Computed values

trigonal Zr$_6$Ge$_2$N [P$\bar{3}$1m, no. 162] by DFT (PBEsol) => unit cell volume (9 atoms) 178.7 Å³
monoclinic Bi$_4$La$_2$O$_9$ [C2, no. 5] by r2SCAN meta-GGA => unit-cell volume 506.1 Å³, number of atoms in the cell 30
orthorhombic RhTa [Cmcm, no. 63] by BEEF-vdW => conventional cell volume 131.4 Å³, number of atoms in the cell 8
tetragonal AlCo$_4$Ti$_5$ [P4/mmm, no. 123] by PET-OMat-S (machine-learned potential) => unit cell volume 138.6 Å³, number of atoms in the cell 10